First-principles data

Compound; Symmetry; System; Functional; Remark; Result
ordered Ge0.5Si0.5O2; Cmmm; -; DFT-r2SCAN; -; "minimum optical phonon frequency ω_min at the Γ point (imaginary modes negative) 196.1 1/cm; mean phonon thermal conductivity κ_ph at a temperature of 300 K 55.05 W/(m K); average κ_L at room temperature (isotopically pure) 57.80 W/(m K)"
ZrSnS2Se2; Cm; -; r2SCAN+D3(BJ); -; minimum optical phonon frequency ω_min at the Γ point (imaginary modes negative) 39.35 1/cm
Ga2B2N3Sb; R3m; -; DFT-PBEsol; -; minimum optical phonon frequency ω_min at the Γ point (imaginary modes negative) -87.57 1/cm
Tl3ClBr2; P-3m1; -; DFT (LDA); -; minimum optical phonon frequency ω_min at the Γ point (imaginary modes negative) 38.40 1/cm
BaPt3P; P4mm; -; DFT-HSE06; doubtful: it relaxed to a cell whose proportions differ from the given one's by over 8%; minimum optical phonon frequency ω_min at the Γ point (imaginary modes negative) 50.48 1/cm
KTlS; P3m1; -; PET-OMat-S (machine-learned potential); -; minimum optical phonon frequency ω_min at the Γ point (imaginary modes negative) 76.97 1/cm
CsSr2F5; I4/mmm; -; DFT-r2SCAN; -; "minimum optical phonon frequency ω_min at the Γ point (imaginary modes negative) -56.85 1/cm; average ε_∞ 2.175; mean long-wavelength refractive index 1.475; optical anisotropy Δn (n_e − n_o) -0.022"
MgLa2TiO6; C2/m; -; DFT-r2SCAN; -; "minimum optical phonon frequency ω_min at the Γ point (imaginary modes negative) 83.73 1/cm; average ε_∞ 4.851; mean long-wavelength refractive index 2.202"
Co4Al3Ge; P4/mmm; -3% biaxial strain in the (001) plane, other dimensions held; MACE-MPA-0 (machine-learned potential); -; minimum optical phonon frequency ω_min at the Γ point (imaginary modes negative) 125.6 1/cm
CsTiO6I; P312; -3% biaxial strain in the (0001) plane, other dimensions held; DFT-PBEsol; -; "minimum optical phonon frequency ω_min at the Γ point (imaginary modes negative) 60.41 1/cm; average ε_∞ 3.658; mean long-wavelength refractive index 1.913; optical anisotropy Δn (n_e − n_o) -0.353"
Ag3SO4F; P-43m; -3% uniaxial strain along [110]; DFT-r2SCAN; -; minimum optical phonon frequency ω_min at the Γ point (imaginary modes negative) 22.85 1/cm
LaScS3; Cmcm; -; DFT-r2SCAN; -; "minimum optical phonon frequency ω_min at the Γ point (imaginary modes negative) 83.07 1/cm; average ε_∞ 7.413; mean long-wavelength refractive index 2.723"
Ca2HgSi; Fm-3m; -; DFT (LDA); -; minimum optical phonon frequency ω_min at the Γ point (imaginary modes negative) 92.61 1/cm
cubic AlN; F-43m; +1.2% shear strain between [001] and [110]; AM05; -; minimum optical phonon frequency ω_min at the Γ point (imaginary modes negative) 647.4 1/cm
IrBiTe; Pca21; -; PET-MAD-S 1.6 (machine-learned potential); -; "minimum optical phonon frequency ω_min at the Γ point (imaginary modes negative) 73.98 1/cm; mean phonon thermal conductivity κ_ph at a temperature of 300 K 12.72 W/(m K); average κ_L at room temperature (isotopically pure) 12.85 W/(m K)"
CoNi3Mn2; P2/m; -; DFT-PBEsol; not the ground state; minimum optical phonon frequency ω_min at the Γ point (imaginary modes negative) 130.7 1/cm
Ca2Cu2PAs; P-6m2; -; DFT-r2SCAN; -; minimum optical phonon frequency ω_min at the Γ point (imaginary modes negative) 91.55 1/cm
ε-Ag3Sn; -; +1% biaxial strain in the (001) plane; DFT-PBEsol; -; minimum optical phonon frequency ω_min at the Γ point (imaginary modes negative) 67.83 1/cm
TiSe2; P42/mnm; -; AM05; -; minimum optical phonon frequency ω_min at the Γ point (imaginary modes negative) 32.39 1/cm
YAu2Ge2; I4/mmm; -; DFT-PBEsol; -; minimum optical phonon frequency ω_min at the Γ point (imaginary modes negative) 21.39 1/cm
K3NaZn2Se4; Cm; -; DFT-PBEsol; -; "minimum optical phonon frequency ω_min at the Γ point (imaginary modes negative) 62.47 1/cm; average ε_∞ 4.604; mean long-wavelength refractive index 2.146"
LaMnGe; P4/nmm; -; DFT-r2SCAN; doubtful: it relaxed to a cell whose proportions differ from the given one's by over 8%; minimum optical phonon frequency ω_min at the Γ point (imaginary modes negative) 93.87 1/cm
BeZn4SeTe4; Imm2; +0.5% biaxial strain in the (100) plane; DFT-r2SCAN; -; "minimum optical phonon frequency ω_min at the Γ point (imaginary modes negative) 46.16 1/cm; average ε_∞ 7.398; mean long-wavelength refractive index 2.720"
Au6LiAg; Cmmm; -; PET-MAD-S 1.6 (machine-learned potential); -; minimum optical phonon frequency ω_min at the Γ point (imaginary modes negative) 49.60 1/cm
Sc2CuSn; F-43m; -; DFT-PBEsol; -; minimum optical phonon frequency ω_min at the Γ point (imaginary modes negative) 53.12 1/cm
CdZn4O2Te3; R3m; -; DFT-r2SCAN; -; minimum optical phonon frequency ω_min at the Γ point (imaginary modes negative) -144.6 1/cm
CuGa2AsS2; I-4m2; +2% uniaxial strain along [100], other dimensions held; PET-MAD-S 1.6+D3(BJ) (machine-learned potential); -; minimum optical phonon frequency ω_min at the Γ point (imaginary modes negative) 71.81 1/cm
Ta5Pt; Cmmm; -; DFT-PBEsol; -; minimum optical phonon frequency ω_min at the Γ point (imaginary modes negative) 86.30 1/cm
Cu3PSe4; P-43m; -; SevenNet-l3i5 (machine-learned potential); -; minimum optical phonon frequency ω_min at the Γ point (imaginary modes negative) 38.41 1/cm
Rh3CoGa2; P-3m1; -; PET-OMat-S (machine-learned potential); -; minimum optical phonon frequency ω_min at the Γ point (imaginary modes negative) 116.1 1/cm
Li2Ga2STe3; C2; -; MACE-MPA-0 (machine-learned potential); -; minimum optical phonon frequency ω_min at the Γ point (imaginary modes negative) 58.21 1/cm
NiFeCo6; Cmmm; -; DFT-r2SCAN; -; minimum optical phonon frequency ω_min at the Γ point (imaginary modes negative) 112.6 1/cm